{"formula": "LaAsTe (001) on silicon (100), fit 3", "xc": "r2SCAN+rVV10", "work of separation [J/m²]": 1.37, "shortest distance across [Å]": 2.52, "interface dipole [eV]": -0.772}
{"formula": "GdFeAl4", "sg": "Pmma, #51", "xc": "r2SCAN+DMFT at 600 K with a fixed double counting", "magnetic ions' share of the states at the poorer edge of the gap by DMFT, taken as 0 if there is no gap or a wide band sets it [%]": 0.00}
{"formula": "trigonal silica (01-11)/trigonal germanium dioxide (10-11) interface", "xc": "r2SCAN+rVV10 with HSE06 band edges", "valence offset (film less substrate) [eV]": 0.129, "conduction offset (film less substrate) [eV]": 2.56}
{"formula": "Pu2Os3Si", "sg": "R-3m, #166", "xc": "r²SCAN", "plasma frequency [eV]": 3.38, "rms Fermi velocity [×10⁵ m/s]": 2.24, "resistivity times mean free path [×10⁻¹⁶ Ω m²]": 11.4, "lowest plasma frequency [eV]": 3.13, "highest plasma frequency [eV]": 3.85, "resistivity times mean free path along best axis [×10⁻¹⁶ Ω m²]": 9.07}